Q: What does r2SCAN+U give for CoO13Te6 (No. 2) (T/K = 300)?
A: The median free path (heat carriers) is 26 nm, the median speed (heat carriers) is 2.2 km/s and the median lifetime (heat carriers) is 11 ps.

Task: estimate the r2SCAN result for the lithium uranium nitride LiUN2 (No. 141) (T/K = 600).
Answer: median free path (heat carriers) 40 nm, median speed (heat carriers) 2.7 km/s and median lifetime (heat carriers) 11 ps

Q: What does r2SCAN+rVV10 give for gamma′-GaSe (T/K = 600)?
A: The median free path (heat carriers) is 53 nm, the median speed (heat carriers) is 2.2 km/s and the median lifetime (heat carriers) is 22 ps.

Task: estimate the r2SCAN result for Pt2Al intermetallic (No. 62) (T/K = 600).
Answer: median free path (heat carriers) 6.1 nm, median speed (heat carriers) 1.8 km/s and median lifetime (heat carriers) 3.0 ps

Q: What does r2SCAN+rVV10 give for Cu2MnSiTe4 (No. 121) (T/K = 600)?
A: The median free path (heat carriers) is 62 nm, the median speed (heat carriers) is 1.9 km/s and the median lifetime (heat carriers) is 27 ps.

Task: estimate the r2SCAN+U result for the calcium molybdenum oxide CaMo2O4 (No. 227) (T/K = 300).
Answer: median free path (heat carriers) 60 nm, median speed (heat carriers) 2.9 km/s and median lifetime (heat carriers) 18 ps

Task: estimate the r2SCAN result for ordered Ba0.75Ca0.25F2 (No. 139) (T/K = 300).
Answer: median free path (heat carriers) 28 nm, median speed (heat carriers) 2.3 km/s and median lifetime (heat carriers) 11 ps

Q: What does r2SCAN+rVV10 give for ordered BaTe0.25S0.75 (No. 65) (T/K = 600)?
A: The median free path (heat carriers) is 26 nm, the median speed (heat carriers) is 1.8 km/s and the median lifetime (heat carriers) is 12 ps.

Task: estimate the r2SCAN+rVV10 result for Ba2OI2 (Ibam) (at 300 K).
Answer: median free path (heat carriers) 7.8 nm, median speed (heat carriers) 1.5 km/s and median lifetime (heat carriers) 5.2 ps

Q: What does r2SCAN give for AgC4Mg3O12 (No. 5) (T/K = 600)?
A: The median free path (heat carriers) is 7.2 nm, the median speed (heat carriers) is 3.1 km/s and the median lifetime (heat carriers) is 2.5 ps.

Q: What does r2SCAN give for the calcium zinc oxide CaZnO2 (No. 33) (T/K = 300)?
A: The median free path (heat carriers) is 16 nm, the median speed (heat carriers) is 2.8 km/s and the median lifetime (heat carriers) is 5.9 ps.

Q: What does r2SCAN give for mu-Co7Nb6 (No. 166) (T/K = 300)?
A: The median free path (heat carriers) is 32 nm, the median speed (heat carriers) is 2.5 km/s and the median lifetime (heat carriers) is 12 ps.

Q: What does r2SCAN give for ordered CuIn0.5Ga0.5Se2 (No. 121) (T/K = 300)?
A: The median free path (heat carriers) is 210 nm, the median speed (heat carriers) is 2.3 km/s and the median lifetime (heat carriers) is 87 ps.

Q: What does r2SCAN+rVV10 give for Ba2S2Te2Zr (No. 139) (T/K = 600)?
A: The median free path (heat carriers) is 5.0 nm, the median speed (heat carriers) is 2.2 km/s and the median lifetime (heat carriers) is 3.2 ps.

Task: estimate the r2SCAN result for Na2HPO4 (P21/c) (at 300 K).
Answer: median free path (heat carriers) 3.6 nm, median speed (heat carriers) 2.4 km/s and median lifetime (heat carriers) 1.6 ps

Q: What does r2SCAN+rVV10 give for ordered CaTe0.8Se0.2 (No. 71) (T/K = 300)?
A: The median free path (heat carriers) is 53 nm, the median speed (heat carriers) is 2.1 km/s and the median lifetime (heat carriers) is 24 ps.

Task: estimate the r2SCAN+rVV10 result for VP2S6 (P1) (at 600 K).
Answer: median free path (heat carriers) 25 nm, median speed (heat carriers) 3.1 km/s and median lifetime (heat carriers) 7.5 ps

Task: estimate the r2SCAN result for the calcium aluminum hydride CaAlH5 (No. 14) (T/K = 600).
Answer: median free path (heat carriers) 13 nm, median speed (heat carriers) 3.6 km/s and median lifetime (heat carriers) 2.6 ps

Q: What does r2SCAN give for Sr-åkermanite (Sr2MgSi2O7) (P-421m) (at 600 K)?
A: The median free path (heat carriers) is 9.5 nm, the median speed (heat carriers) is 3.2 km/s and the median lifetime (heat carriers) is 2.6 ps.

Task: estimate the r2SCAN result for the copper mercury indium sulfide Cu2HgIn2S5 (No. 8) (T/K = 300).
Answer: median free path (heat carriers) 14 nm, median speed (heat carriers) 1.7 km/s and median lifetime (heat carriers) 9.4 ps

Q: What does r2SCAN+rVV10 give for the cesium strontium bismuth antimonide Cs2Sr2BiSb (No. 99) (T/K = 300)?
A: The median free path (heat carriers) is 16 nm, the median speed (heat carriers) is 1.3 km/s and the median lifetime (heat carriers) is 12 ps.

Q: What does r2SCAN give for trirutile-type F6Li2Ti (T/K = 300)?
A: The median free path (heat carriers) is 5.1 nm, the median speed (heat carriers) is 2.7 km/s and the median lifetime (heat carriers) is 1.9 ps.

Task: estimate the r2SCAN result for Ba4InTaO8 (Cmmm) (at 600 K).
Answer: median free path (heat carriers) 9.3 nm, median speed (heat carriers) 2.5 km/s and median lifetime (heat carriers) 3.7 ps

Q: What does r2SCAN+rVV10 give for the cesium copper oxide CsCuO (No. 63) (T/K = 300)?
A: The median free path (heat carriers) is 6.9 nm, the median speed (heat carriers) is 1.5 km/s and the median lifetime (heat carriers) is 4.7 ps.